Simulation summary

Q: What does r2SCAN with HSE06 band edges give for a scandium vacancy defect (v_Sc) in pyrochlore Sc2Si2O7 (No. 227) (at the chemical potential limit most favorable to the defect)?
A: The defect formation enthalpy with the Fermi energy at midgap is -0.12 eV.

Task: estimate the r2SCAN+rVV10 with HSE06 band edges result for tellurium-site nitrogen (N_Te) in ordered ZnTe0.25Se0.75 (No. 215) (at the chemical potential limit most favorable to the defect).
Answer: defect formation enthalpy with the Fermi energy at midgap 1.36 eV

Q: What does r2SCAN with HSE06 band edges give for selenium-site oxygen (O_Se) in marcasite-type FeSe2 (at the chemical potential limit most favorable to the defect) (remark: further charges may be stable)?
A: The defect formation enthalpy with the Fermi energy at midgap is 2.99 eV.

Task: estimate the r2SCAN with HSE06 band edges result for potassium-site barium (Ba_K) in tetragonal KBH4 (in equilibrium with the host's decomposition products).
Answer: defect formation enthalpy with the Fermi energy at midgap 0.06 eV

Q: What does r2SCAN+rVV10 with HSE06 band edges give for sulfur-site nitrogen (N_S) in Pt3 Rb2 S4 (No. 69) (at the chemical potential limit most favorable to the defect)?
A: The defect formation enthalpy with the Fermi energy at midgap is 3.02 eV.

Q: What does r2SCAN with HSE06 band edges give for antisite zirconium on the barium sublattice (Zr_Ba) in cubic BaZrO3 (at the chemical potential limit most favorable to the defect) (remark: further charges may be stable)?
A: The defect formation enthalpy with the Fermi energy at midgap is -0.70 eV.

Q: What does r2SCAN with HSE06 band edges give for interstitial indium (In_i) in In1 O12 P2 S1 Ta1 (No. 9) (at the chemical potential limit most favorable to the defect) (remark: further charges may be stable)?
A: The defect formation enthalpy with the Fermi energy at midgap is 1.24 eV.

Q: What does r2SCAN with HSE06 band edges give for Co on Mg's site in spinel MgSc2Se4 (Fd-3m) (in the growth that favours it most)?
A: The defect formation enthalpy with the Fermi energy at midgap is 0.22 eV.

Q: What does r2SCAN with HSE06 band edges give for an oxygen vacancy defect (v_O) in Bi1 O3 Zn1 (No. 146) (9b lattice site, (x, y, z) = (0.01, 0.31, 0.88), host decomposition phases as chemical reservoirs) (remark: further charges may be stable)?
A: The defect formation enthalpy with the Fermi energy at midgap is 0.87 eV.

Task: estimate the r2SCAN+rVV10 with HSE06 band edges result for selenium-site fluorine (F_Se) in ordered Mg0.75Hg0.25Se (No. 215) (at the chemical potential limit most favorable to the defect).
Answer: defect formation enthalpy with the Fermi energy at midgap 1.39 eV

Q: What does r2SCAN+rVV10 with HSE06 band edges give for selenium-site fluorine (F_Se) in Nb2 Se9 (No. 2) (Wyckoff position 2i (0.23, 0.43, 0.09), at the chemical potential limit that most favours the defect) (remark: further charges may be stable)?
A: The defect formation enthalpy with the Fermi energy at midgap is 0.63 eV.

Task: estimate the r2SCAN with HSE06 band edges result for sodium-site magnesium (Mg_Na) in F1 Na5 Nd4 O16 Si4 (No. 82) (Wyckoff site 8g, x = 0.09, y = 0.39, z = 0.48, growth conditions minimizing the defect's E_form) (remark: further charges may be stable).
Answer: defect formation enthalpy with the Fermi energy at midgap 0.09 eV

Q: What does r2SCAN with HSE06 band edges give for oxygen-site nitrogen (N_O) in Mg3 O6 Te1 (No. 146) (9b site (0.04, 0.7, 0.77), under growth conditions most favorable to the defect)?
A: The defect formation enthalpy with the Fermi energy at midgap is 4.14 eV.

Task: estimate the r2SCAN with HSE06 band edges result for sulfur-site chlorine (Cl_S) in orthorhombic FeS2 (at the chemical potential limit most favorable to the defect).
Answer: defect formation enthalpy with the Fermi energy at midgap 1.99 eV

Task: estimate the r2SCAN+rVV10 with HSE06 band edges result for Al on Zn's site in Zn5Te4S (Imm2) (site 4d at 0 0.41 0.05, in the growth that favours it most).
Answer: defect formation enthalpy with the Fermi energy at midgap 0.61 eV

Q: What does r2SCAN with HSE06 band edges give for silver-site strontium (Sr_Ag) in wurtz-stannite Ag2CdSiS4 (at the chemical potential limit most favorable to the defect) (remark: further charges may be stable)?
A: The defect formation enthalpy with the Fermi energy at midgap is 1.46 eV.

Q: What does r2SCAN with HSE06 band edges give for an interstitial hydrogen atom (H_i) in O4 Sc2 Zn1 (No. 227) (at the chemical potential limit most favorable to the defect)?
A: The defect formation enthalpy with the Fermi energy at midgap is 0.81 eV.

Task: estimate the r2SCAN with HSE06 band edges result for interstitial O in 2H-CuScO2 (P63/mmc) (in the growth that favours it most).
Answer: defect formation enthalpy with the Fermi energy at midgap 0.81 eV

Task: estimate the r2SCAN with HSE06 band edges result for Cu on Sc's site in SrCuScS3 (Cmcm) (in the growth that favours it most) (remark: further charges may be stable).
Answer: defect formation enthalpy with the Fermi energy at midgap 0.83 eV

Task: estimate the r2SCAN+rVV10 with HSE06 band edges result for In on Cd's site in Cd3ZnSe4 (P-43m) (in the growth that favours it most).
Answer: defect formation enthalpy with the Fermi energy at midgap -0.40 eV

Task: estimate the r2SCAN with HSE06 band edges result for bismuth-site zirconium (Zr_Bi) in pyrochlore Bi2Pt2O7 (in equilibrium with the host's decomposition products) (remark: further charges may be stable).
Answer: defect formation enthalpy with the Fermi energy at midgap 0.83 eV

Q: What does r2SCAN+rVV10 with HSE06 band edges give for S vacancy in Cd(CH4N2S)2(SCN)2·2H2O (P-1) (site 2i at 0.24 0.66 0.04, in equilibrium with the phases into which the crystal would decompose) (remark: further charges may be stable)?
A: The defect formation enthalpy with the Fermi energy at midgap is 1.33 eV.

Task: estimate the r2SCAN with HSE06 band edges result for lithium-site magnesium (Mg_Li) in Li4 O5 W1 (No. 2) (1a site (0, 0, 0), most favorable growth conditions for the defect) (remark: further charges may be stable).
Answer: defect formation enthalpy with the Fermi energy at midgap -1.13 eV

Task: estimate the r2SCAN+rVV10 with HSE06 band edges result for a tellurium vacancy defect (v_Te) in altaite (PbTe) (at the chemical potential limit most favorable to the defect) (remark: further charges may be stable).
Answer: defect formation enthalpy with the Fermi energy at midgap 1.10 eV

Task: estimate the r2SCAN with HSE06 band edges result for sulfur-site nitrogen (N_S) in Ba1 Cu6 Ge2 S8 (No. 57) (Wyckoff 4d, x = 0.42, y = 0.77, z = 0.25, most favourable chemical potentials for this defect) (remark: further charges may be stable).
Answer: defect formation enthalpy with the Fermi energy at midgap 2.06 eV

Task: estimate the r2SCAN with HSE06 band edges result for antisite hafnium on the copper sublattice (Hf_Cu) in Cu2 Hf1 Se1 Te2 (No. 12) (Wyckoff position 4i (0.05, 0, 0.16), at the chemical potential limit that most favours the defect).
Answer: defect formation enthalpy with the Fermi energy at midgap 3.04 eV

Task: estimate the r2SCAN+rVV10 with HSE06 band edges result for Cd vacancy in CaAl2Si2-type BaCd2As2 (P-3m1) (in the growth that favours it most).
Answer: defect formation enthalpy with the Fermi energy at midgap 1.02 eV

Task: estimate the r2SCAN with HSE06 band edges result for Ba vacancy in Ba3Y2O6 (I4/mmm) (site 4e at 0 0 0.18, in the growth that favours it most) (remark: further charges may be stable).
Answer: defect formation enthalpy with the Fermi energy at midgap 0.33 eV

Q: What does r2SCAN with HSE06 band edges give for magnesium replacing samarium in triclinic SmBO3 (Wyckoff position 2i (0.06, 0.35, 0.27), at the chemical potential limit that most favours the defect) (remark: further charges may be stable)?
A: The defect formation enthalpy with the Fermi energy at midgap is 0.08 eV.

Q: What does r2SCAN with HSE06 band edges give for Cl on O's site in Ti(SeO3)2 (P21/c) (site 4e at 0.1 0.05 0.75, in the growth that favours it most) (remark: further charges may be stable)?
A: The defect formation enthalpy with the Fermi energy at midgap is 0.98 eV.

Q: What does r2SCAN with HSE06 band edges give for S on Ga's site in hexagonal Ga2S3 (P61) (site 6a at 0.02 0.36 0.66, in the growth that favours it most)?
A: The defect formation enthalpy with the Fermi energy at midgap is 1.44 eV.

Q: What does r2SCAN with HSE06 band edges give for Ge on P's site in LaAs2P3 (P21/m) (site 4f at 0.38 0.59 0.02, in the growth that favours it most)?
A: The defect formation enthalpy with the Fermi energy at midgap is 0.20 eV.